Calculated properties

With r²SCAN, we obtain for CuZrMg₁₄ [No. 38] an energy above hull of 63 meV/atom, a cohesive energy of 2.06 eV/atom, a states at Fermi level of 0.40 per eV per atom, an unenhanced Sommerfeld coefficient of 15.0 mJ/(mol K²) and a density of 2.39 g/cm³.

When CoB (Pnma) is measured, the Sommerfeld coefficient is 0.66 mJ/(mol K²). With PBEsol+DMFT, we obtain for CoB [No. 63] an electronic heat capacity coefficient γ of 1.926 mJ/(mol K²).

Calculations on Zn₃IrSr [No. 129] with r²SCAN yield an energy above hull of 0.0 meV/atom, a cohesive energy of 3.05 eV/atom, a states at Fermi level of 0.44 per eV per atom, an unenhanced Sommerfeld coefficient of 5.20 mJ/(mol K²), a density of 7.63 g/cm³ and a formation energy with spin-orbit coupling of -0.376 eV/atom.

Calculations on IrRuAcSi₂ [No. 119] with r²SCAN yield an energy above hull of 0.0 meV/atom, a cohesive energy of 6.25 eV/atom, a states at Fermi level of 0.43 per eV per atom, an unenhanced Sommerfeld coefficient of 5.05 mJ/(mol K²), a density of 10.12 g/cm³ and a formation energy with spin-orbit coupling of -0.987 eV/atom.

Calculations on Zr4RhN2 [Cmcm] with r²SCAN yield an energy above hull of 15 meV/atom, a cohesive energy of 6.79 eV/atom, a states at Fermi level of 0.45 per eV per atom, an unenhanced Sommerfeld coefficient of 7.35 mJ/(mol K²) and a density of 7.58 g/cm³.

With PBEsol+DMFT, we obtain for CoV₆Se₂ [No. 189] an electronic heat capacity coefficient γ of 28.656 mJ/(mol K²).

Calculations on Au₇K₃ [No. 65] with r2SCAN, harmonic, at constant volume yield a harmonic heat capacity at 298 K by r2SCAN of 245 J/(mol K).

Calculations on Hf2ZrFeIr2Al3 [Cm] with r²SCAN yield an energy above hull of 77 meV/atom, a cohesive energy of 6.11 eV/atom, a states at Fermi level of 0.48 per eV per atom, an unenhanced Sommerfeld coefficient of 10.26 mJ/(mol K²), a density of 10.71 g/cm³ and a formation energy with spin-orbit coupling of -0.761 eV/atom.

With r²SCAN, we obtain for amorphous iron-niobium-boron (57 at.% Fe, 18 at.% Nb and 25 at.% B) (remark: a learned potential made the glass) a vibrational entropy at 300 K of 2.97 k_B per atom and a zero-point energy of 50.4 meV/atom.

Calculations on Sc2InN [P63/mmc] with first-order quasi-harmonic phonons in HSE06 (with r2SCAN's k-mesh correction) yield a mean linear thermal expansion at 300 K by HSE06 of 9.3 10⁻⁶/K, a mean linear thermal expansion from 300 to 1000 K by HSE06 of 10.4 10⁻⁶/K, a mean Grüneisen parameter at 300 K by HSE06 of 1.42, a thermal pressure coefficient at 300 K by HSE06 of 3.01 MPa/K, a Reuss bulk modulus at 300 K by HSE06 of 105.7 GPa and a heat capacity at constant pressure at 300 K by HSE06 of 88.4 J/(mol K).

Calculations on B5N4As [I-4] with PET-OMAD-S (machine-learned potential) yield an entropy at 298.15 K of 61.34 J/(mol K).

With r²SCAN, we obtain for ZnAg₅La₆ [No. 71] an energy above hull of 9 meV/atom, a cohesive energy of 3.55 eV/atom, a states at Fermi level of 0.81 per eV per atom, an unenhanced Sommerfeld coefficient of 22.9 mJ/(mol K²) and a density of 7.21 g/cm³.